Simulation summary

AlBP2 (R3m, No. 160), -1.5% (11-20) biaxial strain; PBEsol; strain along the (11-20) plane normal: 0.834 %